We ran PBE on tetragonal NaTaO3 in P4/mbm and found that its unit cell volume (Z = 2) is 122.8 Å³. We ran r²SCAN+rVV10 on Ag1 O4 Se1 in No. 14 and found that its conventional cell volume (Z = 4) is 307.4 Å³. When Hg1 Se2 Te3 Zn4 in No. 160 is calculated with Stillinger-Weber (force field), the unit cell volume (hexagonal axes, 30 atoms) is 806.6 Å³. We ran r2SCAN on Hf3 Ir2 Y1 in No. 26 and found that its unit cell volume (12 atoms) is 250.7 Å³ and its volume per atom is 20.89 Å³. When Ag3 Pt2 in No. 166 is calculated with r²SCAN+rVV10, the unit cell volume (hexagonal axes, 15 atoms) is 239.1 Å³ and the volume per atom is 15.94 Å³. We ran r²SCAN+rVV10 on C1 Se2 in No. 205 and found that its cell volume is 353.1 Å³ and its number of atoms in the cell is 12. We ran PBE on simple cubic Bi and found that its cell volume V (1 atom) is 35.05 Å³. We ran r2SCAN on Al6 Ru3 Ti1 in No. 38 and found that its cell volume V (20 atoms) is 281.7 Å³. We ran SevenNet-0 (machine-learned potential) on Nb3Au in P4/mmm (remark: doubtful: it relaxed to a cell whose proportions differ from the given one's by over 8%) and found that its volume of the conventional unit cell is 73.76 Å³ and its number of atoms in the cell is 4. When Cd6 Se5 Te1 in No. 156 is calculated with Stillinger-Weber (force field), the unit cell volume is 343.9 Å³, the number of formula units Z is 1 and the volume per atom is 28.66 Å³. When Ba3 Mg3 O14 P2 Te1 in No. 150 is calculated with HSE06, the cell volume V is 334.0 Å³ and the number of formula units Z is 1. When S4 Se2 W3 in No. 187 is calculated with r²SCAN+rVV10, the volume of the unit cell (9 atoms) is 175.5 Å³ and the volume per atom is 19.50 Å³. When Cd8 Mg2 S1 Se1 Te8 in No. 1 is calculated with r2SCAN, the conventional cell volume is 661.0 Å³ and the number of atoms in the cell is 20. We ran r2SCAN on Ti2Ta3N6 in C2/m and found that its cell volume V is 235.8 Å³, its number of formula units Z is 2 and its volume per atom is 10.72 Å³. When KTlCO3 in C2/c is calculated with r²SCAN+rVV10, the unit cell volume (Z = 4) is 379.2 Å³. We ran PET-OMAD-S (machine-learned potential) on Cu3 Pt1 in No. 225 and found that its cell volume V is 198.4 Å³ and its number of formula units Z is 4. We ran r2SCAN on C3 Ge1 Si3 Sn1 in No. 8 and found that its volume of the conventional unit cell (16 atoms) is 227.4 Å³. When Ni in No. 225 is calculated with LDA, the cell volume is 40.15 Å³ and the number of atoms in the cell is 4. We ran HSE06+D3 on I3 Y1 in No. 148 and found that its unit-cell volume (hexagonal axes) is 952.3 Å³ and its number of atoms in the cell is 24. We ran WC on Ba2 O6 Pb1 Zr1 in No. 123 and found that its unit cell volume (Z = 1) is 153.4 Å³ and its volume per atom is 15.34 Å³. We ran HSE06 on CuSbTe in Pnma and found that its volume of the conventional unit cell (12 atoms) is 345.7 Å³ and its volume per atom is 28.81 Å³. We ran LDA on Li1 Pd4 Sc3 in No. 229 and found that its unit-cell volume (Z = 2) is 254.0 Å³. We ran r2SCAN on D03 Fe$_{3}$Al and found that its unit cell volume is 193.6 Å³ and its number of atoms in the cell is 16. When Al1 Au1 Mn2 in No. 123 is calculated with PBE, the unit cell volume (Z = 1) is 60.59 Å³. We ran PBEsol on Cd1 S1 in No. 194 and found that its volume of the conventional unit cell (4 atoms) is 79.71 Å³. When As2 Be5 Se3 Zn1 in No. 44 is calculated with r²SCAN+rVV10, the cell volume is 371.1 Å³, the number of formula units Z is 2 and the volume per atom is 16.87 Å³. We ran rev-vdW-DF2 on F40 P1 Sb7 in No. 2 and found that its unit cell volume is 700.8 Å³ and its number of formula units Z is 1. When BaPdGe3 in Fmm2 is calculated with LDA, the cell volume is 412.6 Å³ and the number of atoms in the cell is 20. We ran r²SCAN+rVV10 on MoMnAs in F-43m and found that its unit-cell volume is 175.1 Å³ and its number of formula units Z is 4. When Al2Re in P-3m1 is calculated with SevenNet-l3i5 (machine-learned potential), the unit cell volume (Z = 1) is 42.24 Å³. We ran r²SCAN+SOC on Ba2Ga3Al4Ge in P-4m2 and found that its unit cell volume (Z = 1) is 227.5 Å³. When Ga3Al8BiP12 in P1 is calculated with B3LYP, the conventional cell volume is 527.5 Å³ and the number of formula units Z is 1.